First-principles data

## HfSi3O8 (R3m)
PBEsol results
conventional cell volume (hexagonal axes, Z = 3): 717.9 Å³
volume per atom: 19.94 Å³

## monoclinic In2Ag2GeSe6 (Cc)
r2SCAN results
conventional cell volume: 1181 Å³
number of formula units Z: 4

## trigonal CoZnB4C16N16 (P-3m1)
r2SCAN+rVV10 results
conventional cell volume (Z = 1): 561.6 Å³
volume per atom: 14.78 Å³

## orthorhombic SnCs2BrCl3I2 (Fmm2)
HSE06 results
conventional cell volume: 1420 Å³
number of atoms in the cell: 36

## orthorhombic SnZn3Ba2 (Pmm2)
PET-OMat-S (machine-learned potential) results
conventional cell volume (6 atoms): 187.6 Å³

## tetragonal ZrPbO4 (I41/a)
PBEsol results
conventional cell volume: 289.4 Å³
number of atoms in the cell: 24

## HfZrGe2O8 (Pmm2)
PBE+D3(BJ) results
conventional cell volume: 128.0 Å³
number of formula units Z: 1
volume per atom: 10.67 Å³

## triclinic C7H7Cl2CuN7 (P-1)
r2SCAN+rVV10 results
conventional cell volume (48 atoms): 563.5 Å³

## rhombohedral CaHfO3 (calcium hafnate) (R-3)
r2SCAN results
conventional cell volume (hexagonal axes): 404.1 Å³
number of formula units Z: 6

## hexagonal Ca5Sb3F (P63/mcm)
r2SCAN results
conventional cell volume (18 atoms): 475.0 Å³

## tetragonal Co8FeSe3S5 (I4mm)
PET-OMat-S (machine-learned potential) results
conventional cell volume (34 atoms): 505.8 Å³

## tetragonal ZrHfSr2O6 (P4/mmm)
PBE+D3(BJ) results
conventional cell volume: 141.8 Å³
number of atoms in the cell: 10

## trigonal TiBaP2O8 (P-3)
PBEsol results
conventional cell volume (12 atoms): 161.1 Å³
volume per atom: 13.42 Å³

## Ca2TeSe (P4/nmm)
MACE-MPA-0 (machine-learned potential) results
conventional cell volume: 476.0 Å³
number of formula units Z: 4

## TiTaCoAl (Pmmm)
PET-OMat-S (machine-learned potential) results
conventional cell volume (4 atoms): 59.56 Å³

## Ca2TaO4 (I4/mmm)
r2SCAN results
conventional cell volume (Z = 2): 188.4 Å³

## tetragonal InPd2Hf (P4/mmm)
r2SCAN results
conventional cell volume: 72.39 Å³
number of formula units Z: 1

## hexagonal Sn3Ni2Li (P-6m2)
PBEsol results
conventional cell volume: 109.3 Å³
number of atoms in the cell: 6

## Ti10PdPt (C2/m)
PBEsol results
conventional cell volume (24 atoms): 382.5 Å³
volume per atom: 15.94 Å³

## orthorhombic TlTeF5 (Pnma)
r2SCAN+rVV10 results
conventional cell volume: 466.5 Å³
number of atoms in the cell: 28

## tetragonal NaSbTe2 (P4mm)
HSE06 results
conventional cell volume (4 atoms): 128.7 Å³

## Mg2Rh5AuB2 (P4/mbm)
r2SCAN results
conventional cell volume: 268.2 Å³
number of atoms in the cell: 20
volume per atom: 13.41 Å³

## cubic PbHfO3 (Pm-3m)
PET-OMat-S (machine-learned potential) results
conventional cell volume (Z = 1): 71.62 Å³

## Pb3Zr2S7 (I4/mmm)
PET-OMat-S (machine-learned potential) results
conventional cell volume (Z = 2): 613.2 Å³